{"compound": "MgSc₂Rh", "space_group": "P4/mmm", "method": "r2SCAN", "theoretical band gap Eg [eV]": 0.0}
{"compound": "Y₂Ni₄Ge₃Sb", "space_group": "P4̄m2", "method": "r2SCAN", "theoretical band gap Eg [eV]": 0.0}
{"compound": "Cs₃Sm₂DySe₆", "space_group": "C2/m", "method": "HSE06", "remark": "4f levels left out", "theoretical band gap Eg [eV]": 2.5}
{"compound": "MgLaYO₄", "space_group": "Aem2", "method": "PBE0@PBE", "theoretical band gap Eg [eV]": 6.5}
{"compound": "Pb₂Cd(BO₃)₂", "space_group": "C2/m", "method": "HSE06", "theoretical band gap Eg [eV]": 3.6}
{"compound": "ZrAuCu", "system": "(100) slab, thickness t ≈ 8 Å", "method": "HSE06", "theoretical band gap Eg [eV]": 0.0}
{"compound": "Ga₆N₂SbAs₃", "space_group": "P1", "method": "HSE06", "theoretical band gap Eg [eV]": 0.0}
{"compound": "VGa", "space_group": "P2₁/m", "method": "HSE06", "theoretical band gap Eg [eV]": 0.0, "observed": "VGa (phase not stated): band gap 0 eV (a metal, no gap)"}
{"compound": "Cu₂ZnBr₄", "space_group": "I4̄2m", "method": "DD-r2SCANH with spin-orbit coupling", "theoretical band gap Eg [eV]": 3.7}
{"compound": "NaVTe₂", "space_group": "C2/m", "method": "HSE06", "theoretical band gap Eg [eV]": 0.0}
{"compound": "La₂GeS₅", "space_group": "Pbam", "system": "(100) surface, 7.7 Å thick film", "method": "HSE06", "theoretical band gap Eg [eV]": 1.4}
{"compound": "SrCaZnN₂", "space_group": "I4mm", "method": "HSE06", "theoretical band gap Eg [eV]": 1.7}